Crystal	Symmetry	System	Theory	Calculated bandgap energy [eV]	measured
FeGe(BO3)2	P-1	-	hybrid DFT (HSE06)	3.94	-
CrRh3	I4/mmm	(100) surface, 3.7 Å film	DFT-PBEsol	0.00	-
MgPdAl	Pbcm, no. 57	-	DFT (r2SCAN)	0.00	-
Sr2TiPtO6	P4/mbm, no. 127	-	hybrid DFT (HSE06)	1.96	-
ZrTe3	Cmcm, no. 63	-	hybrid DFT (HSE06)	0.00	ZrTe3 (monoclinic, P21/m): band gap = 0 eV (a metal, no gap)
BaBe2N2	I4/mcm, no. 140	-	r2SCAN+rVV10	1.57	-
CaAlSi4	R-3m, no. 166	-	DFT (r2SCAN)	0.00	-
RbKCo2Br6	C2/c	-	r2SCAN+U+rVV10	3.03	-
PtSi2P2	C2/c	-	hybrid DFT (HSE06)	0.00	-
ZrCo3Si2	P6/mmm, no. 191	-	HISS	0.00	-
Sc2TaCo3	P4/mmm, no. 123	-	PBEsol+DMFT	0.00	-
K3Ac2ScS6	C2/m	-	hybrid DFT (HSE06)	3.43	-
SrLaNiTaO6	Cm, no. 8	-	hybrid DFT (HSE06)	3.94	-
In5P2Sb3	Imm2	-	PBEsol+D3(BJ)	0.00	-
NaAgInF6	P42nm, no. 102	-	hybrid DFT (HSE06)	2.50	-
Ta2V0.75Mg0.25O6	P42/mnm, no. 136	random solid solution	hybrid DFT (HSE06)	1.58	-
Sr3Cu2Zn2Sb4	P-3m1	-	DFT (LDA)	0.00	-
MnAl2O4 spinel	Fd-3m	-	vdW-DF-cx	2.44	-
ordered Mg0.25Hg0.75Te	P-4m2, no. 115	-	r2SCANh	0.75	-
WN2	P-6m2, no. 187	+2.4% biaxial strain in the (10-10) plane	N12-SX	1.51	-
NbAu	Cmme, no. 67	-	hybrid DFT (HSE06)	0.00	-
MnPSe	Pmn21, no. 31	-	HISS	0.89	-
Li2CaZrCl8	P-1, no. 2	-	hybrid DFT (HSE06)	4.40	-